{"formula": "cubic Y2O3", "case": "Ge_Y-F_O pair", "xc": "r2SCAN", "(0/2+) CTL above the VBM [eV]": 2.55, "(1-/0) CTL above the VBM [eV]": 3.85, "(2-/1-) CTL above the VBM [eV]": 4.26}
{"formula": "CuTe(001) [Pmmn]/6H SiC(0001)B", "xc": "r²SCAN+rVV10", "remark": "this method failed a lab check: work of separation", "ideal work of separation [J m-2]": 0.616}
{"formula": "Ruddlesden-Popper Sr3Co2O7", "xc": "r²SCAN+U", "computed band gap Eg [eV]": 0.00}
{"formula": "Ag2GeTeS2", "sg": "Imm2, #44", "xc": "r²SCAN + SOC", "remark": "The undoped crystal's own electrons and holes change the coefficient by 10 μV/K or more up to 10¹⁸ per cm³ at 600 K and up to 10¹⁹ at 900 K, and the second set's often at heavier doping and lower temperature too. Those values, of which some even have their sign reversed, hang on the gap, and on giving electrons and holes the same relaxation time. r2SCAN usually makes a gap too narrow. HSE06 gives these bands a gap of 0.97 eV", "ratio of a-axis electrical conductivity to relaxation time at room temperature without doping [×10¹⁸ per Ω m s]": 0.00077, "ratio of a-axis electrical conductivity to relaxation time at 600 K without doping [×10¹⁸ per Ω m s]": 0.14, "ratio of a-axis electrical conductivity to relaxation time at 900 K without doping [×10¹⁸ per Ω m s]": 1.2, "relaxation-time-normalized electrical conductivity of the undoped crystal parallel to the b axis at room temperature [×10¹⁸ per Ω m s]": 0.00015, "relaxation-time-normalized electrical conductivity of the undoped crystal parallel to the b axis at 600 K [×10¹⁸ per Ω m s]": 0.021, "relaxation-time-normalized electrical conductivity of the undoped crystal parallel to the b axis at 900 K [×10¹⁸ per Ω m s]": 0.13}
{"formula": "Y2Pd5Sn2", "sg": "P4/mmm", "xc": "r2SCAN", "unscreened plasma frequency [eV]": 3.57, "RMS Fermi velocity [×10⁵ m/s]": 5.06, "ρλ [×10⁻¹⁶ Ω m²]": 21.2, "plasma frequency along the direction where it is lowest [eV]": 2.71, "ωp,max [eV]": 3.93, "ρλ product along the best axis [×10⁻¹⁶ Ω m²]": 17.5}
{"formula": "ThCu2In", "sg": "P6_3/mmc, #194", "xc": "r2SCAN", "imaginary part of the interband dielectric function at 0.5 eV": 35, "imaginary part of the interband dielectric function at 0.75 eV": 34, "imaginary part of the interband dielectric function at 1 eV": 39, "imaginary part of the interband dielectric function at 1.25 eV": 35, "imaginary part of the interband dielectric function at 1.5 eV": 33, "imaginary part of the interband dielectric function at 2 eV": 21}
{"formula": "C9H11BBrF4FeO2Sb", "sg": "P-1, #2", "xc": "r²SCAN+rVV10", "H 1s PDOS per atom integrated over occupied states": 0.7, "centroid of the occupied H 1s PDOS (E_VBM = 0) [eV]": -5.36, "B 2p PDOS per atom integrated over occupied states": 0.8, "centroid of the occupied B 2p PDOS (E_VBM = 0) [eV]": -6.13, "C 2p PDOS per atom integrated over occupied states": 2.8, "centroid of the occupied C 2p PDOS (E_VBM = 0) [eV]": -4.30}
{"formula": "Mg2CoAuN", "sg": "P4/mmm, #123", "xc": "r2SCAN", "reflectivity at 450 nm [%]": 57, "reflectivity at 550 nm [%]": 61, "reflectivity at 633 nm [%]": 61, "reflectivity at 650 nm [%]": 60}